| crystal | space group | system | functional | remark | result |
|---|---|---|---|---|---|
| Zr2PtPd | #38 | - | vdW-DF2 | - | formation energy per atom -0.89 eV atom⁻¹ |
| Sr2AlGeAs | #11 | - | LAK | doubtful: it includes the strain energy of another functional's geometry | formation energy per atom -0.73 eV atom⁻¹ |
| Ca5Mg4Ga | P4/mmm | - | r2SCAN | - | Ga-site Vzz -1.60 ×10²¹ V/m²; Ga-site field-gradient asymmetry parameter 0.00; magnitude of e²qQ/h at the Ga site 6.61 MHz; highest pure quadrupole resonance frequency of gallium 3.31 MHz |
| Mn3FeRh4 | Pmmm | - | r2SCAN | - | N_3d(EF) of Mn in states/(eV·Mn atom) 0.27; N_3d(EF) of Fe in states/(eV·Fe atom) 0.12; N_4d(EF) of Rh in states/(eV·Rh atom) 0.39 |
| TaAlSn | #74 | - | WC | - | polycrystalline transverse sound velocity 2.410 km s⁻¹; Debye characteristic temperature from elastic data 283.4 K |
| orthorhombic VPO4 | #63 | (112)-oriented surface, terminated by O over O | r²SCAN+U | - | surface energy γ 0.86 J m⁻² |
| W2Hf2C3 | #12 | - | LDA | - | N(E) within ~0.2 eV of EF 0.410 states/eV per atom |
| red ZnP2 | - | - | r2SCAN | signs depend on the cell's orientation | lattice contribution to the linear electro-optic coefficient r41 0.02 pm/V |